First-principles data

1. chromium tungsten oxide (CrWO3) (P21/c, No. 14): r2SCAN+U shifted to the HSE06 gap refractive index in the long-wavelength limit 2.60, optical permittivity ε_opt 6.76, n at 589 nm 2.86, static electronic birefringence 0.276, birefringence at a wavelength of 589 nm 0.243, energy at which direct absorption first reaches 1 per micrometre 1.38 eV
2. PmTeCl (P4/nmm, No. 129): r2SCAN+rVV10 shifted to the HSE06 gap refractive index in the long-wavelength limit 2.86, optical permittivity ε_opt 8.15, n at 589 nm 3.14, static electronic birefringence 0.219, birefringence at a wavelength of 589 nm 0.303, energy at which direct absorption first reaches 1 per micrometre 1.35 eV